Within AM05, galena (PbS) (Fm-3m) is found to have a unit cell volume (8 atoms) of 211.3 Å³.

Within DFT (PBE), AuGaTe2 (Cm, #8) is found to have a unit-cell volume of 263.5 Å³, a number of formula units Z of 2 and a volume per atom of 32.94 Å³.

Within DFT (PBEsol), wurtzite BAs (P63mc) is found to have a unit cell volume (Z = 2) of 54.55 Å³.

Within r2SCAN+rVV10, CsRaI3 (Cmcm, #63) is found to have a volume of the unit cell of 1058 Å³ and a number of formula units Z of 4.

MoNi2P2 (P-3m1, #164) was studied in mBEEF, where its unit-cell volume (5 atoms) equals 63.95 Å³.

BeHg2Zn2Se5 (I-4m2, #119) was studied in DFT (PBEsol), where its unit cell volume (20 atoms) equals 469.9 Å³.

K3TeH (Pm-3m) was studied in PET-OMat-S (machine-learned potential), where its unit cell volume equals 156.4 Å³ and its number of atoms in the cell equals 5.

Within r2SCAN meta-GGA, Li2Ti3Pd2AuIn3 (I-4m2) is found to have a unit cell volume (Z = 2) of 378.6 Å³.

AuO (P21/c, #14) was studied in SevenNet-l3i5 (machine-learned potential) (remark: doubtful: it relaxed to a cell whose proportions differ from the given one's by over 8%), where its unit cell volume equals 124.7 Å³ and its number of formula units Z equals 4.

Al4SbPBi2 (I-4, #82) was studied in HSE06 hybrid DFT, where its volume of the conventional unit cell equals 447.3 Å³, its number of formula units Z equals 2 and its volume per atom equals 27.96 Å³.

Sc4AlRu3 (Im-3m, #229) was studied in PET-OMat-S (machine-learned potential), where its unit-cell volume (Z = 2) equals 274.1 Å³.

Within PET-OMat-S (machine-learned potential), TaSb (P213) is found to have a volume of the conventional unit cell (8 atoms) of 161.6 Å³.

Within r2SCAN meta-GGA, NaBaNb2O6 (Fm-3m, #225) is found to have a unit cell volume (Z = 4) of 523.2 Å³ and a volume per atom of 13.08 Å³.

Within r2SCAN meta-GGA, Ce2CoIn8 (P4/mmm) is found to have a volume of the conventional unit cell of 265.4 Å³, a number of atoms in the cell of 11 and a volume per atom of 24.13 Å³.

Within r2SCAN meta-GGA, Mo2Os7C (P-6m2) is found to have a unit cell volume of 134.6 Å³, a number of atoms in the cell of 10 and a volume per atom of 13.46 Å³.

Cs2Lu4Rh11 (P-3m1) was studied in DFT (PBE), where its cell volume V equals 455.4 Å³ and its number of formula units Z equals 1.

Within DFT (PBEsol), IrCu2Ga (P4/mmm) is found to have a conventional cell volume of 50.65 Å³ and a number of atoms in the cell of 4.

BaAg2BiF8 (Pmn21, #31) was studied in r2SCAN meta-GGA, where its unit-cell volume (Z = 2) equals 387.1 Å³.

MnGe2Se4 (R-3m, #166) was studied in r2SCAN+rVV10, where its cell volume (hexagonal axes, Z = 3) equals 457.8 Å³ and its volume per atom equals 21.80 Å³.

Within r2SCAN meta-GGA, Li2BaCaH6 (Cm, #8) is found to have a volume of the conventional unit cell (20 atoms) of 229.4 Å³.

Within PBE0, rock-salt EuTe (Fm-3m) is found to have a conventional cell volume of 291.9 Å³ and a number of formula units Z of 4.

Within r2SCAN+rVV10, Ti2Ni2In (P42/mnm, #136) is found to have a volume of the unit cell of 291.6 Å³, a number of atoms in the cell of 20 and a volume per atom of 14.58 Å³.

GeSb2Te4 (R3m, #160) was studied in rev-vdW-DF2, where its unit cell volume (hexagonal axes) equals 665.4 Å³ and its number of atoms in the cell equals 21.

Within r2SCAN meta-GGA, CuAl2S4 (Fd-3m, #227) is found to have a cell volume of 970.5 Å³, a number of atoms in the cell of 56 and a volume per atom of 17.33 Å³.

Within DFT (PBEsol), In2GeSnO7 (Cm, #8) is found to have a unit-cell volume (Z = 2) of 301.8 Å³ and a volume per atom of 13.72 Å³.

Sc5O5N (C2/m, #12) was studied in r2SCAN meta-GGA, where its unit cell volume equals 255.6 Å³ and its number of formula units Z equals 2.

Within SevenNet-l3i5 (machine-learned potential), BaAg2VSeS3 (P1) (remark: doubtful: the cells may differ in a second way, such as a distortion that only some of them made, so their differences needn't come from the stated change) is found to have a cell volume V (8 atoms) of 204.2 Å³.

Ga4BAs5 (R3m, #160) was studied in DFT (PBEsol), where its volume of the unit cell (hexagonal axes) equals 624.4 Å³ and its number of atoms in the cell equals 30.

HgGa2Se2 (P-3m1) was studied in HSE06+D3, where its cell volume V equals 124.7 Å³, its number of formula units Z equals 1 and its volume per atom equals 24.94 Å³.

Within DFT (PBEsol), RuNiAl2 (P4/mmm, #123) is found to have a unit cell volume of 50.13 Å³ and a number of atoms in the cell of 4.

Within DFT-LDA, 2H-Si is found to have a unit-cell volume (4 atoms) of 78.41 Å³.

La4Te2Se2H3F (Cm, #8) was studied in r2SCAN meta-GGA, where its unit cell volume equals 525.3 Å³ and its number of atoms in the cell equals 24.